Computed values

| Compound | Symmetry | Method | ΔHf [eV per atom] |
|---|---|---|---|
| Mg4Nb4FeRu3Ni4 | P-43m | r2SCAN | -0.13 |
| LaPd4Au | F-43m | r2SCAN | -0.62 |